Calculated properties

rhombohedral InSe(0001) with an Al(110) overlayer / r2SCAN+rVV10 with HSE06 band edges (remark: this method failed a lab check: a barrier's change between two metals on one substrate) / barrier height ΦBn -0.25 eV / barrier height ΦBp 1.37 eV
trigonal KLiReBr6 (space group No. 163) / r2SCAN+rVV10 / number of electrons in occupied 3p states per K atom 6.0 / occupied K 3p band centre relative to the VBM -12.60 eV / number of electrons in occupied 5d states per Re atom 5.1 / occupied Re 5d band centre relative to the VBM -2.75 eV / number of electrons in occupied 4p states per Br atom 5.4 / occupied Br 4p band centre relative to the VBM -2.15 eV
tetragonal potassium polonide (space group No. 139) / r2SCAN+D3(BJ)-ATM / direction-averaged optical dielectric constant 3.588 / directionally averaged long-wavelength refractive index 1.894 / refractive index difference ne − no 0.000
alpha-quartz SiO2 (space group P3221), Al on Si's site next to interstitial Cu / DFT-HSE06 (remark: the host may rearrange around Al_Si–Cu_i(-2)) / metastable charge-state transition level (−/2−) referenced to the VBM 6.27 eV / metastable charge-state transition level (−/2−) under the CBM 1.51 eV
triclinic C17H14Cu2I2NP (space group No. 2) / r2SCAN+rVV10 shifted to the HSE06 gap / direct absorption onset at α = 1 μm⁻¹ 2.85 eV / computed blueshift of the absorption onset from the bandgap 0.09 eV / direct absorption onset at α = 10 μm⁻¹ 3.66 eV / direct optical absorption coefficient α at λ = 589 nm 0.00 per μm / ideal PCE at 0.5 μm absorber thickness (direct transitions only) 5.7 %
monoclinic Cs3RbAg2Bi2 (space group No. 6), neutral V_Bi center (site 2 of 2), 32-atom cell / WC (remark: doubtful) / net spin magnetisation per cell 0.000 μ_B / max. atomic spin moment ms 0.000 μ_B
tetragonal Ca2AlO4 (space group No. 139), Cd_Al center, 1 in 5 / DFT-r2SCAN / DOS within ~0.4 eV of EF 0.525 states/eV per atom
monoclinic NaSe2F2 (space group No. 12) / DFT-HSE06 (remark: without LO-TO splitting) / highest phonon wavenumber at q = 0 (without LO–TO splitting) 420 cm⁻¹
rhombohedral tellurium (space group No. 166) / r2SCAN+rVV10 shifted to the HSE06 gap / computed blueshift of the absorption onset from the bandgap 0.31 eV / direct absorption onset at α = 10 μm⁻¹ 0.98 eV / direct optical absorption coefficient α at λ = 589 nm 120 per μm / ideal PCE at 0.5 μm absorber thickness (direct transitions only) 11.3 %
cubic Cs2NaGdAt6 (space group No. 225) / r2SCAN+rVV10 / number of electrons in occupied 6p states per At atom 5.5 / occupied At 6p band centre relative to the VBM -1.28 eV
WTe2/PbI2 van der Waals heterostructure / r2SCAN+rVV10 with HSE06 band edges (remark: this method failed a lab check: barrier for holes) / valence-band offset (PbI2 minus WTe2) -2.065 eV
orthorhombic TiGe (space group No. 63) / DFT-r2SCAN / plasma energy 2.82 eV / Fermi-surface rms average of vF 3.28 ×10⁵ m/s / ρ0λ product 22.1 ×10⁻¹⁶ Ω m² / min. plasma freq. 2.73 eV / max. plasma freq. 2.99 eV / resistivity scaling figure of merit ρλ for the best axis 19.5 ×10⁻¹⁶ Ω m²
orthorhombic TaRh (space group No. 51) / DFT-PBEsol / ΘD (elastic) 315.5 K
Mo2GaC(0001) deposited on CaMoO4(101) / r2SCAN+rVV10 / shortest distance across the interface 2.01 Å / interfacial dipole energy 2.08 eV
Pt5InSi (space group P4/mmm) / PBEsol+SOC / superconducting transition temperature for μ* = 0.10 0.00 K / superconducting transition temperature for μ* = 0.16 0.00 K
rhombohedral ordered Mg1.5Zn3.5Ga (space group No. 166) / DFT-r2SCAN / wavelength of the reflectance dip 580 nm / reflectivity at the dip 78 %
SrPtSi (space group P213) / PBEsol+SOC / ρ(300 K) 29.0 μΩ cm
monoclinic RbCr2F7 (space group No. 10) / r2SCAN+U / E_above_hull 46 meV/atom / density 3.47 g cm⁻³
merwinite (tricalcium magnesium disilicate) / DFT-r2SCAN / high-frequency relative permittivity 3.04 / lattice contribution to the permittivity ε_latt 12.8 / refractive index (RI) 1.74 / birefringence 0.024 / sub-bandgap reflectance 0.073 / electronic polarisability 15.8 Å³ per formula unit; vs experimental value: refractive index = 1.712 (merwinite, at 589 nm), size of the birefringence = 0.01 (merwinite, at 589 nm)
glassy Si0.586C0.241N0.172:H (13 at.% H, ρ = 2.253 g/cm³) / r2SCAN+rVV10 (remark: a learned potential made the glass; this method failed its lab check; its conductivities tend to be low) / kAF (T = 300 K) 0.770 W m⁻¹ K⁻¹ / thermal diffusivity at 300 K 0.442 mm²/s
tetragonal NaAmO2 (space group No. 141) / DFT-r2SCAN / magnitude of the spin contribution to the americium magnetic moment in the presence of SOC 5.26 μ_B / total spin moment (SOC included) 5.84 μB per formula unit
YAuIn2 (space group P4/mmm) / DFT-r2SCAN / unscreened Drude ħω_p 6.08 eV / smallest principal Drude plasma energy ħω_p 5.50 eV / lowest volume plasmon energy Ep 12.44 eV / quasi-static Q_LSPR (−ε1/ε2) at 633 nm 0.53 / absorptance averaged over the solar spectrum in the opaque limit 32 % / daylight transmission at 10 nm thickness 20 %
orthorhombic Ca5PtAg2 (space group No. 55) / DFT-r2SCAN / Bader partial charge averaged over Ca sites 1.29 e / Bader partial charge averaged over Pt sites -2.57 e / Bader partial charge averaged over Ag sites -1.93 e
tetragonal Co2NiAl3 (space group No. 123) / DFT-r2SCAN / main component Vzz of the EFG tensor at Co -1.03 ×10²¹ V/m² / η of the EFG at Co 0.13 / Co quadrupolar coupling constant CQ (absolute value) 10.5 MHz / highest Co NQR frequency 2.24 MHz / main component Vzz of the EFG tensor at Ni -0.40 ×10²¹ V/m² / η of the EFG at Ni 0.33
Fe(110) in contact with VN(001) / r2SCAN+rVV10 / interface separation energy 2.72 J m-2 / Wad (capped at 2γ_metal) 2.72 J m-2 / angle of contact 92 ° / interfacial spacing d 1.72 Å
tetragonal Ti2CrIr2AuAl2 (space group No. 115) / DFT-r2SCAN / Curie temperature TC 298 K / T_MFA 372 K / paramagnetic Curie–Weiss temperature 372 K / bandwidth of spin-wave excitations 254 meV
tetragonal LiBGeS4 (space group No. 82) / PET-MAD-S 1.6 (machine-learned potential) / lowest Γ-point phonon frequency excluding acoustic modes (imaginary reported as negative) 122.8 cm⁻¹
HfTa2B6 (space group P6/mmm) / DFT-r2SCAN / imaginary dielectric function ε2 (interband only) at 3 eV 8.4 / imaginary dielectric function ε2 (interband only) at 5 eV 10
orthorhombic CuAlTeS (space group No. 24) / DFT-r2SCAN / modulus of rigidity (G) 31 GPa / Young modulus 80 GPa
rhombohedral LaHf2Zn9 (space group No. 166) / DFT-r2SCAN / number of electrons in occupied 3d states per Zn atom 9.9 / barycentre of the filled part of the Zn 3d band referenced to the Fermi energy -7.50 eV
cubic TiFe3C (space group No. 221), neutral V_C center, 35-atom cell, from the pure elements / DFT-PBEsol / energy of formation 0.85 eV
rhombohedral Ba3V2S8 (space group No. 166) / r2SCAN+rVV10 shifted to the HSE06 gap / computed blueshift of the absorption onset from the bandgap 0.25 eV / direct absorption onset at α = 10 μm⁻¹ 2.43 eV / direct optical absorption coefficient α at λ = 589 nm 0.00 per μm / ideal PCE at 0.5 μm absorber thickness (direct transitions only) 13.1 %